| Formula | Space group | Theory | Remark | Result |
|---|---|---|---|---|
| In2NbVO8 | P2 | DFT-PBEsol | - | unit cell volume (Z = 1) 137.6 Å³ |
| Sr2HfTiO6 | Pmm2 | DFT-r2SCAN | - | conventional cell volume (10 atoms) 130.9 Å³ |
| K3BAs2 | C2/c | r2SCAN+D3(BJ)-ATM | - | unit cell volume 726.6 Å³; number of atoms in the cell 24; volume per atom 30.28 Å³ |
| face-centered cubic Mg | - | PET-MAD-S 1.6 (machine-learned potential) | - | unit cell volume (4 atoms) 91.64 Å³ |
| MnSn2 | Fddd | DFT-r2SCAN | - | cell volume 1003 Å³; number of atoms in the cell 48 |
| simple cubic Sb | - | DFT-r2SCAN | - | volume of the conventional unit cell (1 atom) 29.42 Å³ |
| Au2Si3Bi | P-1 | DFT-r2SCAN | - | unit-cell volume 1603 Å³; number of atoms in the cell 72 |
| Ti4MoAl | P4/mmm | DFT-PBEsol | - | unit cell volume (6 atoms) 95.66 Å³ |
| Ni2GeSi | Pmm2 | MACE-MPA-0 (machine-learned potential) | doubtful | unit cell volume 148.1 Å³; number of atoms in the cell 12 |
| Mn2Fe3Pt2Pd | Pmm2 | DFT-HSE06 | not the ground state | cell volume (Z = 1) 117.0 Å³ |
| RbInS2 | I-42d | DFT (LDA) | - | volume of the unit cell (Z = 4) 449.0 Å³ |
| Ge4Si3 | R3m | GFN1-xTB (tight binding) | - | volume of the conventional unit cell (hexagonal axes, 42 atoms) 977.4 Å³; volume per atom 23.27 Å³ |
| cristobalite-type BPO4 | I-4 | MACE-MPA-0 (machine-learned potential) | - | unit cell volume (12 atoms) 132.9 Å³ |
| HfSe2S | P21/m | vdW-DF-cx | - | unit cell volume (8 atoms) 173.2 Å³ |
| Si4GeSn3 | Amm2 | MACE-MPA-0 (machine-learned potential) | - | unit cell volume 415.0 Å³; number of atoms in the cell 16; volume per atom 25.93 Å³ |
| GaB4N3P2 | Imm2 | DFT-r2SCAN | - | cell volume (20 atoms) 187.7 Å³; volume per atom 9.386 Å³ |